Simulation summary

We ran DFT (r2SCAN) on Sc₅Mo₂C₇ (Cmmm, orthorhombic) and found that its Drude plasma energy ħΩ_p is 2.42 eV, its rms band velocity at the Fermi level is 3.91 ×10⁵ m/s, its electrical resistivity times electron MFP is 35.5 ×10⁻¹⁶ Ω m², its minimum unscreened plasma frequency is 1.30 eV, its ωp,max is 2.90 eV and its resistivity–mean free path product along the best axis is 26.5 ×10⁻¹⁶ Ω m².
We ran vdW-DF-C09 on L10 IrMn (P4/mmm) (+0.75% uniaxial strain along [001]) and found that its total magnetic moment per atom is 0.00 μB per atom.
When Cu₂SnSe₂S (Cmc2₁, orthorhombic) is calculated with DFT (r2SCAN), the D_calc is 5.44 g/cc, the energy relative to competing phases is 40 meV/atom, the E_coh is 3.52 eV atom⁻¹ and the electronic DOS g(EF) is 0.01 per eV per atom.
We ran DFT (LDA) on SrAu₂ZnSn (I4̄m2, tetragonal) and found that its computed Eg is 0.00 eV.
We ran G0W0 from r2SCAN on RbAg₂AsO₄ (I4̄2m, tetragonal) and found that its G₀W₀ conduction-band complexity factor is 1, its G₀W₀ conduction-band effective mass in the light-mass direction is 0.29 mₑ, its G₀W₀ conduction-band effective mass in the heavy-mass direction is 0.33 mₑ, its assured G₀W₀ conduction-band complexity factor is 1 and its assured m*_DOS,e (G₀W₀) is 0.29 mₑ.
We ran DFT (r2SCAN) on Sr2Rh4Bi3Sb (P-4m2) and found that its strontium 4d density of states at the Fermi energy per eV per strontium atom is 0.35, its rhodium 4d density of states at the Fermi energy per eV per rhodium atom is 0.64, its bismuth 6s density of states at the Fermi energy per eV per bismuth atom is 0.048, its bismuth 6p density of states at the Fermi energy per eV per bismuth atom is 0.38, its antimony 5s density of states at the Fermi energy per eV per antimony atom is 0.067 and its antimony 5p density of states at the Fermi energy per eV per antimony atom is 0.37.
When LaNi2Pt (R-3m) is calculated with r2SCAN with spin–orbit coupling, the MAE/V is 0.45 MJ/m³, the magnetocrystalline anisotropy (MCA) is 0.093 meV per magnetic atom and the net spin magnetization is 0.08 T.
We ran r2SCAN+rVV10 on Rb₄Pa₃USe₈ (R3̄m, rhombohedral) and found that its computed Eg is 0.00 eV.
When Cu₂Ge₂AsP₃ (C2, monoclinic) (at T = 300 K) is calculated with DFT (r2SCAN), the phonon frequency below which 50% of the heat is carried is 48 cm⁻¹ and the phonon frequency below which 90% of the heat is carried is 105 cm⁻¹.
We ran DFT (r2SCAN) on Zr₂Co₂Si (C2/c, monoclinic) and found that its unscreened Drude plasma energy is 2.72 eV, its smallest eigenvalue of the unscreened plasma frequency tensor is 2.25 eV, its lowest plasmon frequency is 17.60 eV, its quasi-static Q_LSPR (−ε1/ε2) at 633 nm is 0.13, its fraction of incident sunlight absorbed by an opaque specimen is 41 % and its visible light transmission (VLT) through a 10 nm film is 22 %.
When I-4 Ni3P(110) on P4mm PbTiO3(100) is calculated with r2SCAN+rVV10 (remark: this method failed a lab check: work of separation), the interface separation energy is 1.16 J/m².
When MnRu5Al6 (Immm) is calculated with DFT (r2SCAN), the C44 is 138 GPa, the C55 is 107 GPa and the C66 is 127 GPa.
We ran DFT (r2SCAN) on Y2IrGe6 (Cmce) and found that its mean Bader charge on yttrium atoms is 1.71 e, its mean Bader charge on iridium atoms is -1.40 e and its mean Bader charge on germanium atoms is -0.34 e.
When CrGeSe₃ (R3̄, rhombohedral) is calculated with r2SCAN+rVV10 shifted to the HSE06 gap, the zero-frequency electronic refractive index is 3.04, the optical permittivity ε_opt is 9.23, the real part of the complex refractive index at 589 nm is 3.70, the birefringence in the long-wavelength limit is 0.394, the Δn at 589 nm is 0.613 and the direct absorption edge (α = 1 μm⁻¹) is 1.94 eV.
When Zn_Al (3-fold site) in π-Mg₃FeAl₉Si₅ (substitution level 1/18) is calculated with vdW-DF3-opt1, the density of states N(E) averaged over approximately EF ± 0.4 eV is 0.231 states/eV per atom.
When Ag2SbAsSe2 (Pmn21) is calculated with DFT (r2SCAN), the R(589 nm) is 34.66 %, the 589 nm extinction coefficient is 1.062, the real part of the complex refractive index at 193 nm is 1.980 and the 193 nm extinction coefficient is 1.633.
We ran r2SCAN+U on Ra₂MnF₆ (P3̄m1, trigonal) and found that its energy above the hull (EAH) is 0.0 meV/atom, its D_calc is 7.14 g/cc and its energy of formation including the spin-orbit interaction is -3.720 eV atom⁻¹.
When Bi3CmO6 (R3) is calculated with DFT (r2SCAN), the density of states effective mass for electrons is 3.5 mₑ, the effective DOS Nc (T = 300 K) is 1.6e+20 cm⁻³, the E(next same-spin CB) − E(lowest CB) is 0.43 eV, the separation between the spin-up and spin-down conduction band minima is 0.01 eV, the valence-band hole effective mass is 1.5 mₑ and the mh* (DOS) is 1.5 mₑ.
When Pb₃CdS₂Se₂ (R3̄m, rhombohedral) is calculated with DFT (r2SCAN), the lowest zone-center optical phonon frequency (negative if imaginary) is 37.70 cm⁻¹.
When Mg₂Pd₃Cu₂ (C2/m, monoclinic) is calculated with DFT (r2SCAN), the unscreened Drude plasma energy is 6.53 eV, the smallest eigenvalue of the unscreened plasma frequency tensor is 6.22 eV, the quasi-static Q_LSPR (−ε1/ε2) at 633 nm is 0.57, the fraction of incident sunlight absorbed by an opaque specimen is 30 %, the visible light transmission (VLT) through a 10 nm film is 34 % and the width of the hyperbolic frequency range is 0.00 eV.
We ran DFT (r2SCAN) on La₂Cu₅Al₅ (Pmmm, orthorhombic) and found that its Drude plasma energy ħΩ_p is 4.37 eV, its rms band velocity at the Fermi level is 6.13 ×10⁵ m/s, its electrical resistivity times electron MFP is 16.5 ×10⁻¹⁶ Ω m², its minimum unscreened plasma frequency is 4.07 eV, its ωp,max is 4.54 eV and its resistivity–mean free path product along the best axis is 15.2 ×10⁻¹⁶ Ω m².
We ran DFT (r2SCAN) on YZn₃ (Pnma, orthorhombic) and found that its interband part of Im ε(ω) at a photon energy of 0.5 eV is 57, its interband part of Im ε(ω) at a photon energy of 0.75 eV is 41, its interband part of Im ε(ω) at a photon energy of 1 eV is 40, its interband part of Im ε(ω) at a photon energy of 1.25 eV is 34, its interband part of Im ε(ω) at a photon energy of 1.5 eV is 26 and its interband part of Im ε(ω) at a photon energy of 2 eV is 20.
We ran DFT (r2SCAN) on Hf₂TaAlB₈ (P6/mmm, hexagonal) and found that its Drude plasma energy ħΩ_p is 4.58 eV, its rms band velocity at the Fermi level is 6.68 ×10⁵ m/s, its electrical resistivity times electron MFP is 17.1 ×10⁻¹⁶ Ω m², its minimum unscreened plasma frequency is 4.21 eV, its ωp,max is 4.76 eV and its resistivity–mean free path product along the best axis is 14.9 ×10⁻¹⁶ Ω m².
When YCu₂ (Imma, orthorhombic) is calculated with BLYP, the orientation-averaged shear modulus G is 18.6 GPa, the Young's modulus (isotropic average) is 51.6 GPa, the Poisson coefficient ν in the isotropic approximation is 0.384, the elastic stiffness coefficient c11 is 113 GPa, the elastic stiffness coefficient c12 is 83.4 GPa and the elastic stiffness coefficient c13 is 51.0 GPa.
When Na₃In₃IrO₈ (R3̄m, rhombohedral) is calculated with DFT (r2SCAN), the mean Bader charge on sodium atoms is 0.88 e, the mean Bader charge on indium atoms is 1.88 e, the mean Bader charge on iridium atoms is 1.70 e and the mean Bader charge on oxygen atoms is -1.25 e.
We ran hybrid DFT (HSE06) on Ir₂ZnAl (P4/mmm, tetragonal) and found that its lowest zone-center optical phonon frequency (negative if imaginary) is 115.0 cm⁻¹.
We ran r2SCAN with HSE06 band edges on Hᵢ in wurtzite-stannite Cu₂HgGeS₄ and found that its trap level Et − Ev (+/-) is 1.01 eV and its trap depth Ec − Et (+/-) is 0.18 eV.
When CaLaNi6Pt2B2 (P6/mmm) is calculated with DFT (r2SCAN), the shear modulus is 71.5 GPa, the Young's modulus (Y) is 188 GPa, the Poisson's ratio is 0.31, the D_calc is 9.69 g/cc, the B is 166 GPa and the universal anisotropy factor AU is 0.16.
When S_Se (next to 3 Cd and 1 Zn) in Cd₂ZnSe₃ (P31m, trigonal) (substitution level 1/18) is calculated with r2SCAN+D3(BJ)-ATM, the substitution energy E_sub is -0.30 eV.
We ran DFT (r2SCAN) on BaPdSn₂ (Cmcm, orthorhombic) (remark: metallic, and in good metals electrons carry most of the heat) and found that its bulk-to-shear modulus ratio is 2.09, its speed of longitudinal sound waves is 3.66 km/s, its transverse wave speed cT is 1.98 km/s, its average speed of sound is 2.20 km/s, its T_Debye is 216 K and its κph,min is 0.46 W/(m·K).
We ran r2SCAN+rVV10 on ZnIn₂F₄ (P2₁/m, monoclinic) and found that its electron effective mass along b is 0.44 mₑ, its effective mass of electrons at an angle of 2° to the crystallographic c axis is 0.50 mₑ and its electron effective mass at 2° from the normal to the bc plane is 1.1 mₑ.
When ScInS₃ (Cmc2₁, orthorhombic) is calculated with r2SCAN and r2SCAN+rVV10 (remark: signs depend on the cell's orientation), the purely electronic Pockels coefficient r33 is 1.41 pm/V, the purely electronic Pockels coefficient r23 is -0.65 pm/V, the purely electronic Pockels coefficient r51 is -1.52 pm/V, the purely electronic Pockels coefficient r13 is -1.61 pm/V and the purely electronic Pockels coefficient r42 is -0.47 pm/V.